DFT results

According to ensemble Monte Carlo (on r2SCAN's valleys corrected by HSE06), c-BP (bands: hse06, direction: fastest, kelvin: 300, field: 100, length: 50) has an electron mobility parallel to the electric field (Monte Carlo) of 1800 cm2/V·s. According to ensemble Monte Carlo (on r2SCAN's valleys corrected by HSE06), ZnSnP2 [P-4m2] (bands: hse06, direction: fastest, kelvin: 300, field: 20, length: 50) has an electron mobility parallel to the electric field (Monte Carlo) of 1700 cm2/V·s.